DFT results

BaPtIn [P2₁3] by r2SCAN → volume of the unit cell (Z = 4) 375.1 Å³, volume per atom 31.26 Å³
GeSn₄S₂Te₃ [I4/mmm] by HSE06 → unit-cell volume (20 atoms) 561.5 Å³
SrLa5Sn3 [P63/mcm] by r2SCAN → unit cell volume (18 atoms) 592.6 Å³
TiW₃Si₂ [Fmm2] by r2SCAN → cell volume 349.0 Å³, number of atoms in the cell 24
TaSiC₂ [R3m] by PBE → volume of the unit cell (hexagonal axes, Z = 3) 149.4 Å³
Zr2Ti2C3 [C2/m] by PET-OMat-S (machine-learned potential) → unit cell volume 188.2 Å³, number of atoms in the cell 14
Ca2Pt4Al3 [Cmce] by r2SCAN → cell volume 640.8 Å³, number of atoms in the cell 36
ZrTiZn [I4mm] by PBEsol → volume of the conventional unit cell (Z = 2) 106.2 Å³